{"formula": "SrAg2SeS", "sg": "I4cm", "xc": "r2SCAN+rVV10", "density [g/cc]": 5.47}
{"formula": "NbMoO₂", "sg": "#36", "xc": "r2SCAN", "remark": "the magnetic order is undecided", "largest local moment [Bohr magnetons]": 0.48, "saturation magnetisation μ_0M_s [T]": 0.16, "abs((N_↑ − N_↓)/(N_↑ + N_↓)) at EF [%]": 34, "energy gain of the FM state over the most stable alternative spin configuration [meV per magnetic atom]": 1}